Calculations on orthorhombic Ca3P in Pnma with r2SCAN+rVV10 yield a total magnetic moment per atom of 0.25 μB per atom. With DFT (r2SCAN), we obtain for tetragonal CoAuZn5 in P4/mmm a shear modulus G of 37.3 GPa, a modulus of elasticity of 100 GPa, a Poisson's ratio ν of 0.34, a ρ_calc of 9.39 g/cm3, a bulk modulus (K) of 104 GPa and a universal elastic anisotropy index of 3.1. Calculations on monoclinic Sr2CrSnO6 in C2/m with r2SCAN+U yield an electron effective mass along the b axis of 1.3 m₀, a me* at 6° from c of 2.5 m₀ and a me* (6° from a*) of 8.8 m₀. Calculations on hexagonal LuYO3 in P63/mmc with DFT (r2SCAN) yield a Lu 5d orbital occupancy per atom of 1.3, a lutetium 5d band centre (filled states only, valence band top at zero) of -2.91 eV, a Lu 4f orbital occupancy per atom of 14, a lutetium 4f band centre (filled states only, valence band top at zero) of -1.79 eV, an Y 4d orbital occupancy per atom of 1.1 and an yttrium 4d band centre (filled states only, valence band top at zero) of -2.34 eV. With r2SCAN+SOC, we obtain for holes in Na3VO3S in R3c (remark: The holes are so heavy that they may hop rather than move in bands, which the calculation assumes) a peak relaxation-time-normalized power factor at 300 K of 16 ×10¹⁰ W/(m K² s), a peak relaxation-time-normalized power factor at 600 K of 15 ×10¹⁰ W/(m K² s) and a peak relaxation-time-normalized power factor at 900 K of 13 ×10¹⁰ W/(m K² s). Calculations on YMg3Rh in P21/m with DFT (r2SCAN) yield a principal EFG component Vzz at the Y site of 8.15 ×10²¹ V/m², an Y quadrupolar asymmetry parameter ηQ of 0.11, a principal EFG component Vzz at the Rh site of 11.1 ×10²¹ V/m² and a Rh quadrupolar asymmetry parameter ηQ of 0.02. With DFT (r2SCAN), we obtain for orthorhombic Ac2FeN3 in Immm a nearest-neighbour Fe–N distance of 1.95 Å and a nearest-neighbour Ac–N distance of 2.65 Å. Calculations on tetragonal Sc2Zr2Zn in I4/mmm with DFT (r2SCAN) (remark: metallic, and in good metals electrons carry most of the heat) yield a B/G of 2.17, a longitudinal acoustic velocity of 4.91 km/s, a transverse elastic wave velocity vt of 2.62 km/s, a vm of 2.93 km/s, a T_Debye of 313 K and a κ_min of 0.73 W/(m·K). With r2SCAN shifted to the HSE06 gap, we obtain for monoclinic Ba2Cu2Cd2S5 in C2/m a calculated absorption onset relative to the band gap of 0.14 eV, a photon energy at which the direct absorption coefficient reaches 10 μm⁻¹ of 3.56 eV, a direct contribution to the absorption coefficient at 589 nm of 0.00 per μm and a theoretical maximum power conversion efficiency of a 0.5 μm thick solar cell from direct absorption of 15.3 %. With r2SCAN+rVV10, we obtain for monoclinic BaCuCrTe3 in P21/m a root-mean-square displacement of barium atoms along a at 298 K of 0.123 Å, a root-mean-square displacement of barium atoms along b at 298 K of 0.093 Å, a root mean square atomic displacement (Ba, ∥ c, 298 K) of 0.112 Å, a root-mean-square displacement of copper atoms along a at 298 K of 0.143 Å, a root-mean-square displacement of copper atoms along b at 298 K of 0.120 Å and a root mean square atomic displacement (Cu, ∥ c, 298 K) of 0.126 Å. With r2SCAN+U+rVV10, we obtain for monoclinic Pu2VCl8 in C2/m an electron effective mass of 26.00 m₀. With DFT (r2SCAN), we obtain for cubic In2Ti2O7 in Fd-3m a total magnetic moment per atom of 0.00 μB per atom.